Simulation summary

According to EAM (force field), Cu2 Fe1 (No. 225) has an elastic modulus C11 of 105.3 GPa, an elastic modulus C12 of 114.1 GPa and an elastic modulus C44 of -14.07 GPa.
According to PET-OMat-S (machine-learned potential), Ag1 Fe1 O1 Se1 (No. 160) has an elastic modulus C11 of 24.68 GPa, an elastic modulus C12 of 136.1 GPa, an elastic modulus C13 of 50.76 GPa, an elastic modulus C33 of 101.0 GPa and an elastic modulus C44 of -111.7 GPa.
According to SevenNet-l3i5 (machine-learned potential), rorisite (CaFCl) (on the lattice of SrFCl) has an elastic modulus C11 of 49.11 GPa, an elastic modulus C12 of 10.36 GPa, an elastic modulus C13 of 11.76 GPa, an elastic modulus C33 of -19.03 GPa and an elastic modulus C44 of 3.14 GPa.
At the GGA-PBEsol level, Ta1 W3 (No. 221) (remark: doubtful: the cell is unstable against strain in DFT) shows an elastic modulus C11 of -24.25 GPa, an elastic modulus C12 of 423.3 GPa and an elastic modulus C44 of -175.5 GPa.